Computed values

Crystal & Symmetry & Theory & Result \\
\hline
Mn4Pd15Au & P4/mmm & r²SCAN & E_above_hull 6 meV per atom; cohesive energy 4.20 eV per atom; electronic density of states at the Fermi level N(E$_F$) 0.85 per eV per atom; unrenormalized Sommerfeld coefficient γ$_0$ 40.0 mJ/(mol K²); mass density 11.14 g cm⁻³; formation energy per atom including spin-orbit coupling -0.305 eV per atom \\
MgAg2Al & P4/mmm & r²SCAN & E_above_hull 28 meV per atom; cohesive energy 2.89 eV per atom; electronic density of states at the Fermi level N(E$_F$) 0.21 per eV per atom; unrenormalized Sommerfeld coefficient γ$_0$ 1.96 mJ/(mol K²); mass density 6.59 g cm⁻³ \\
Ga3 Ge1 Pt1 Rh1 Sc3 & P$\bar{6}$, no. 174 & r²SCAN & E_above_hull 0.0 meV per atom; cohesive energy 4.94 eV per atom; electronic density of states at the Fermi level N(E$_F$) 0.41 per eV per atom; unrenormalized Sommerfeld coefficient γ$_0$ 8.55 mJ/(mol K²); mass density 7.61 g cm⁻³; formation energy per atom including spin-orbit coupling -0.980 eV per atom \\
Ca1 Co2 Ga1 & P6$_3$/mmc, no. 194 & r²SCAN & E_above_hull 105 meV per atom; cohesive energy 3.76 eV per atom; electronic density of states at the Fermi level N(E$_F$) 0.36 per eV per atom; unrenormalized Sommerfeld coefficient γ$_0$ 3.40 mJ/(mol K²); mass density 5.02 g cm⁻³ \\
Fe3 H22 Mg4 Yb4 & P$\bar{4}$3m, no. 215 & r²SCAN & E_above_hull 0.0 meV per atom; cohesive energy 2.91 eV per atom; electronic density of states at the Fermi level N(E$_F$) 0.16 per eV per atom; unrenormalized Sommerfeld coefficient γ$_0$ 12.5 mJ/(mol K²); mass density 5.73 g cm⁻³; formation energy per atom including spin-orbit coupling -0.475 eV per atom \\
C1 O1 Sc6 Zn2 & Fm$\bar{3}$m, no. 225 & r²SCAN & E_above_hull 0.0 meV per atom; cohesive energy 4.82 eV per atom; electronic density of states at the Fermi level N(E$_F$) 0.24 per eV per atom; unrenormalized Sommerfeld coefficient γ$_0$ 5.6 mJ/(mol K²); mass density 4.12 g cm⁻³ \\
Sc1 Te2 & Immm, no. 71 & r2SCAN+rVV10 & E_above_hull 56 meV per atom; cohesive energy 4.22 eV per atom; electronic density of states at the Fermi level N(E$_F$) 0.28 per eV per atom; unrenormalized Sommerfeld coefficient γ$_0$ 1.98 mJ/(mol K²); mass density 6.15 g cm⁻³; formation energy per atom including spin-orbit coupling -1.144 eV per atom \\
Ba4ScIr3O12 & R-3m & r²SCAN & E_above_hull 0.0 meV per atom; cohesive energy 5.63 eV per atom; electronic density of states at the Fermi level N(E$_F$) 0.38 per eV per atom; unrenormalized Sommerfeld coefficient γ$_0$ 18.0 mJ/(mol K²); mass density 8.09 g cm⁻³; formation energy per atom including spin-orbit coupling -2.263 eV per atom \\